Calculated properties

r2SCAN+rVV10 gives Ag2MgSiTe4 (I-42m) (at 300 K) a median mean free path of heat-carrying phonons of 12 nm, a median group velocity v_g of the heat carriers of 1.5 km s⁻¹ and a thermal-conductivity-weighted median phonon lifetime of 9.0 ps.
r2SCAN+U gives Na4FeO3 (Cc) (at T = 300 K) a median mean free path of heat-carrying phonons of 8.9 nm, a median group velocity v_g of the heat carriers of 2.5 km s⁻¹ and a thermal-conductivity-weighted median phonon lifetime of 3.2 ps.
r²SCAN predicts that NdBi2O4Cl (P4/mmm) (at T = 300 K) has a median mean free path of heat-carrying phonons of 24 nm, a median group velocity v_g of the heat carriers of 2.2 km s⁻¹ and a thermal-conductivity-weighted median phonon lifetime of 12 ps.
r2SCAN+rVV10 gives TlLuTe2 (R-3m) (at T = 300 K) a median mean free path of heat-carrying phonons of 15 nm, a median group velocity v_g of the heat carriers of 1.4 km s⁻¹ and a thermal-conductivity-weighted median phonon lifetime of 10 ps.
r²SCAN gives BaZn2O3 (Immm) (at T = 300 K) a median mean free path of heat-carrying phonons of 19 nm, a median group velocity v_g of the heat carriers of 2.8 km s⁻¹ and a thermal-conductivity-weighted median phonon lifetime of 6.3 ps.
r2SCAN+rVV10 predicts that Ba6Te3SeS2 (C2/m) (at T = 300 K) has a median mean free path of heat-carrying phonons of 36 nm, a median group velocity v_g of the heat carriers of 1.7 km s⁻¹ and a thermal-conductivity-weighted median phonon lifetime of 17 ps.
r2SCAN+rVV10 predicts that ordered Sr0.5Ca0.5Te2 (P4/nbm) (at T = 300 K) has a median mean free path of heat-carrying phonons of 20 nm, a median group velocity v_g of the heat carriers of 2.0 km s⁻¹ and a thermal-conductivity-weighted median phonon lifetime of 9.6 ps.
r²SCAN predicts that DyWB4 (Pbam) (at T = 600 K) has a median mean free path of heat-carrying phonons of 87 nm, a median group velocity v_g of the heat carriers of 3.9 km s⁻¹ and a thermal-conductivity-weighted median phonon lifetime of 22 ps.
r²SCAN gives pyrochlore Nd2Pt2O7 (at T = 600 K) a median mean free path of heat-carrying phonons of 68 nm, a median group velocity v_g of the heat carriers of 2.9 km s⁻¹ and a thermal-conductivity-weighted median phonon lifetime of 24 ps.
r²SCAN predicts that alpha-NaAlO2 (at T = 300 K) has a median mean free path of heat-carrying phonons of 14 nm, a median group velocity v_g of the heat carriers of 4.9 km s⁻¹ and a thermal-conductivity-weighted median phonon lifetime of 3.4 ps.
r²SCAN gives double perovskite Sr2InTaO6 (at T = 600 K) a median mean free path of heat-carrying phonons of 11 nm, a median group velocity v_g of the heat carriers of 2.8 km s⁻¹ and a thermal-conductivity-weighted median phonon lifetime of 3.5 ps.
r²SCAN predicts that Li2BeSiO4 (C2221) (at 300 K) has a median mean free path of heat-carrying phonons of 80 nm, a median group velocity v_g of the heat carriers of 5.0 km s⁻¹ and a thermal-conductivity-weighted median phonon lifetime of 13 ps.
r²SCAN gives stannite-type Cu2CoSiS4 (at T = 300 K) a median mean free path of heat-carrying phonons of 160 nm, a median group velocity v_g of the heat carriers of 2.8 km s⁻¹ and a thermal-conductivity-weighted median phonon lifetime of 48 ps.
r2SCAN+rVV10 predicts that La3CuSiSe7 (P63) (at T = 600 K) has a median mean free path of heat-carrying phonons of 19 nm, a median group velocity v_g of the heat carriers of 2.1 km s⁻¹ and a thermal-conductivity-weighted median phonon lifetime of 9.1 ps.
r2SCAN+rVV10 predicts that Ga2SbAs (I-42d) (at 300 K) has a median mean free path of heat-carrying phonons of 190 nm, a median group velocity v_g of the heat carriers of 2.4 km s⁻¹ and a thermal-conductivity-weighted median phonon lifetime of 75 ps.
r2SCAN+U gives Ba3Nb2MoO9 (P-3m1) (at 600 K) a median mean free path of heat-carrying phonons of 13 nm, a median group velocity v_g of the heat carriers of 3.1 km s⁻¹ and a thermal-conductivity-weighted median phonon lifetime of 4.4 ps.
r²SCAN predicts that ZnBeSe2 (Cm) (at T = 600 K) has a median mean free path of heat-carrying phonons of 61 nm, a median group velocity v_g of the heat carriers of 2.5 km s⁻¹ and a thermal-conductivity-weighted median phonon lifetime of 21 ps.
r²SCAN predicts that hexagonal TaSi2 (at T = 600 K) has a median mean free path of heat-carrying phonons of 67 nm, a median group velocity v_g of the heat carriers of 3.8 km s⁻¹ and a thermal-conductivity-weighted median phonon lifetime of 16 ps.
r2SCAN+U gives Sr4CrMoO8 (C2/m) (at T = 600 K) a median mean free path of heat-carrying phonons of 15 nm, a median group velocity v_g of the heat carriers of 3.4 km s⁻¹ and a thermal-conductivity-weighted median phonon lifetime of 3.6 ps.
r²SCAN predicts that MgO (P63mc) (at T = 600 K) has a median mean free path of heat-carrying phonons of 23 nm, a median group velocity v_g of the heat carriers of 4.6 km s⁻¹ and a thermal-conductivity-weighted median phonon lifetime of 4.4 ps.
r²SCAN predicts that beta-ZnP2 (P21/c) (at 300 K) has a median mean free path of heat-carrying phonons of 350 nm, a median group velocity v_g of the heat carriers of 3.1 km s⁻¹ and a thermal-conductivity-weighted median phonon lifetime of 98 ps.
r2SCAN+rVV10 gives La2NI3 (C2/m) (at 300 K) a median mean free path of heat-carrying phonons of 17 nm, a median group velocity v_g of the heat carriers of 1.5 km s⁻¹ and a thermal-conductivity-weighted median phonon lifetime of 11 ps.
r²SCAN predicts that Ba2Ru3O10 (C2/m) (at T = 300 K) has a median mean free path of heat-carrying phonons of 10 nm, a median group velocity v_g of the heat carriers of 2.3 km s⁻¹ and a thermal-conductivity-weighted median phonon lifetime of 4.6 ps.
r2SCAN+rVV10 gives CrPSe3S (C2/m) (at T = 300 K) a median mean free path of heat-carrying phonons of 60 nm, a median group velocity v_g of the heat carriers of 2.0 km s⁻¹ and a thermal-conductivity-weighted median phonon lifetime of 27 ps.
r²SCAN predicts that InVO4 (Pnc2) (at 300 K) has a median mean free path of heat-carrying phonons of 23 nm, a median group velocity v_g of the heat carriers of 3.1 km s⁻¹ and a thermal-conductivity-weighted median phonon lifetime of 6.5 ps.
r²SCAN gives Y4C7 (P21/c) (at T = 600 K) a median mean free path of heat-carrying phonons of 18 nm, a median group velocity v_g of the heat carriers of 3.0 km s⁻¹ and a thermal-conductivity-weighted median phonon lifetime of 5.8 ps.
r²SCAN predicts that Y3MnAlS7 (P63) (at T = 300 K) has a median mean free path of heat-carrying phonons of 36 nm, a median group velocity v_g of the heat carriers of 2.8 km s⁻¹ and a thermal-conductivity-weighted median phonon lifetime of 10 ps.
r²SCAN predicts that Zn2SnSiAs4 (I-4) (at T = 600 K) has a median mean free path of heat-carrying phonons of 99 nm, a median group velocity v_g of the heat carriers of 2.4 km s⁻¹ and a thermal-conductivity-weighted median phonon lifetime of 34 ps.
r2SCAN+U predicts that BaNiF5 (P212121) (at T = 300 K) has a median mean free path of heat-carrying phonons of 14 nm, a median group velocity v_g of the heat carriers of 2.1 km s⁻¹ and a thermal-conductivity-weighted median phonon lifetime of 5.6 ps.
r2SCAN+U gives CoGa(BO3)2 (R-3) (at T = 300 K) a median mean free path of heat-carrying phonons of 84 nm, a median group velocity v_g of the heat carriers of 5.0 km s⁻¹ and a thermal-conductivity-weighted median phonon lifetime of 15 ps.
r²SCAN predicts that CuZnPtO4 (Imma) (at 600 K) has a median mean free path of heat-carrying phonons of 69 nm, a median group velocity v_g of the heat carriers of 2.7 km s⁻¹ and a thermal-conductivity-weighted median phonon lifetime of 21 ps.
r²SCAN predicts that Y6UO12 (R-3) (at T = 300 K) has a median mean free path of heat-carrying phonons of 46 nm, a median group velocity v_g of the heat carriers of 3.2 km s⁻¹ and a thermal-conductivity-weighted median phonon lifetime of 12 ps.